## Hf5Te4 (space group #87), single copper impurity atom
r2SCAN meta-GGA results
remark: it replaces Hf
E_sol at the solubility limit: 0.87 eV
volume change of the host lattice: -7.6 Å³ per solute atom

## Cr3B4 (space group #71), single antimony impurity atom
r2SCAN meta-GGA results
remark: it replaces Cr
E_sol at the solubility limit: 5.00 eV
volume change of the host lattice: 10.8 Å³ per solute atom

## Ru3Ta (space group #187), single aluminum impurity atom
r2SCAN meta-GGA results
remark: it replaces Ta
E_sol at the solubility limit: 0.20 eV
volume change of the host lattice: -3.8 Å³ per solute atom

## TaTiN2 (space group #123), single aluminum impurity atom
r2SCAN meta-GGA results
remark: it replaces Ta
E_sol at the solubility limit: 0.13 eV
volume change of the host lattice: -4.6 Å³ per solute atom

## RuSrO3 (space group #62), single tantalum impurity atom
r2SCAN meta-GGA results
remark: it replaces Ru
E_sol at the solubility limit: 0.00 eV
volume change of the host lattice: 4.3 Å³ per solute atom

## Co23B6 (space group Fm-3m), dilute P solute
r2SCAN meta-GGA results
remark: it replaces Co
E_sol at the solubility limit: 0.57 eV
volume change of the host lattice: -1.9 Å³ per solute atom

## WTi3 (space group #225), single zirconium impurity atom
r2SCAN meta-GGA results
remark: it replaces W
E_sol at the solubility limit: 0.43 eV
volume change of the host lattice: 10.0 Å³ per solute atom

## TiTaC2 (space group P4/mmm), dilute Au solute
r2SCAN meta-GGA results
remark: it replaces C
E_sol at the solubility limit: 3.67 eV
volume change of the host lattice: 15.4 Å³ per solute atom